PET-MAD-S 1.6 (machine-learned potential) predicts that Ba2SrTi3O9 (Cmmm, no. 65) has a volume of the unit cell of 374.1 Å³ and a number of formula units Z of 2.
HSEsol gives chalcopyrite CuAlTe2 a volume of the unit cell (16 atoms) of 429.1 Å³.
PBE+D3 predicts that Al4P2AsSb (Pmm2, no. 25) has a volume of the unit cell of 186.2 Å³ and a number of atoms in the cell of 8.
HISS+SOC predicts that Ag2Te2S (C2/m, no. 12) has a volume of the unit cell (Z = 4) of 551.1 Å³ and a volume per atom of 27.55 Å³.